DFT results

Compound  Symmetry  Method  Result
F6FeGe  P-1  r2SCAN+U  elastic constant C44 48.0 GPa; elastic constant C55 25.9 GPa; elastic constant C66 14.1 GPa; elastic constant C14 -24.1 GPa; elastic constant C15 8.9 GPa; elastic constant C16 3.0 GPa
F3O3V2  P1  r2SCAN+U  elastic constant C44 58.2 GPa; elastic constant C55 55.8 GPa; elastic constant C66 56.9 GPa; elastic constant C14 -21.6 GPa; elastic constant C15 -3.2 GPa; elastic constant C16 -0.2 GPa
Ag6SnTe4  Fmm2  r2SCAN+rVV10  elastic constant C44 11.4 GPa; elastic constant C55 12.6 GPa; elastic constant C66 17.3 GPa
C12H20N2O6  P-1  r2SCAN+rVV10  elastic constant C11 24.2 GPa; elastic constant C12 17.1 GPa; elastic constant C13 14.0 GPa; elastic constant C22 26.7 GPa; elastic constant C23 11.4 GPa; elastic constant C33 27.1 GPa
C7H4O2SZn  C2/c  r2SCAN+rVV10  elastic constant C44 5.3 GPa; elastic constant C55 2.0 GPa; elastic constant C66 2.3 GPa; elastic constant C15 -2.3 GPa; elastic constant C25 0.0 GPa; elastic constant C35 3.2 GPa
Ca2O4Pt  Cmmm  r2SCAN  elastic constant C11 159 GPa; elastic constant C12 59.9 GPa; elastic constant C13 58.6 GPa; elastic constant C22 214 GPa; elastic constant C23 42.6 GPa; elastic constant C33 279 GPa
CsSr2Nb3O10  P4/mmm  r2SCAN  elastic constant C11 282 GPa; elastic constant C12 45.1 GPa; elastic constant C13 51.4 GPa; elastic constant C33 104 GPa; elastic constant C44 31.4 GPa; elastic constant C66 73.2 GPa
B2FeMoW  Imm2  r2SCAN  elastic constant C44 156 GPa; elastic constant C55 256 GPa; elastic constant C66 232 GPa
C11H13CuNO6  P21  r2SCAN+rVV10  elastic constant C46 -1.0 GPa
CaAu2Ga2  P4/nmm  r2SCAN  elastic constant C11 116 GPa; elastic constant C12 53.5 GPa; elastic constant C13 77.7 GPa; elastic constant C33 128 GPa; elastic constant C44 25.4 GPa; elastic constant C66 18.0 GPa
C6H9KO8  P21  r2SCAN+rVV10  elastic constant C11 55.6 GPa; elastic constant C12 21.5 GPa; elastic constant C13 26.5 GPa; elastic constant C22 45.6 GPa; elastic constant C23 32.6 GPa; elastic constant C33 37.6 GPa
CuIrRhTi  Pmmm  r2SCAN  elastic constant C11 308 GPa; elastic constant C12 195 GPa; elastic constant C13 214 GPa; elastic constant C22 346 GPa; elastic constant C23 170 GPa; elastic constant C33 347 GPa